Calculated properties

1. Zr$_{3}$MnAl$_{3}$Ge$_{2}$ (P$\bar{6}$2m): r²SCAN stiffness coefficient c$_{11}$ 204 GPa, stiffness coefficient c$_{12}$ 72.7 GPa, stiffness coefficient c$_{13}$ 81.6 GPa, stiffness coefficient c$_{33}$ 231 GPa, stiffness coefficient c$_{44}$ 109 GPa
2. AgIn$_{3}$P$_{2}$Te$_{2}$ (P$\bar{4}$m2): r²SCAN+rVV10 stiffness coefficient c$_{11}$ 91.1 GPa, stiffness coefficient c$_{12}$ 29.4 GPa, stiffness coefficient c$_{13}$ 46.7 GPa, stiffness coefficient c$_{33}$ 76.4 GPa, stiffness coefficient c$_{44}$ 23.2 GPa, stiffness coefficient c$_{66}$ 13.3 GPa